Simulation summary

LiScO₂ in I4₁/amd by SCAN+rVV10 → unit-cell volume 160.6 Å³, number of atoms in the cell 16, volume per atom 10.03 Å³
Ba₂ZrTiO₆ in P4/mmm by GGA-PBE → unit-cell volume 141.4 Å³, number of atoms in the cell 10
MgZrN₂ in P3m1 by r²SCAN → unit-cell volume (4 atoms) 50.80 Å³
BaNb3O6 in P-62m by r²SCAN+rVV10 → unit-cell volume (Z = 1) 148.7 Å³